DFT results

According to r2SCAN, AsPd2SbSr (P4/nmm, No. 129) has a Poisson's coefficient ν of 0.38, a density of 7.58 g/cc and a hydrostatic bulk modulus of 89.0 GPa. At the r²SCAN+rVV10 level, Al(OH)2Br·2H2O (C2/c, No. 15) shows a Poisson's coefficient ν of 0.33, a density of 2.28 g/cc and a universal anisotropy of 6.6.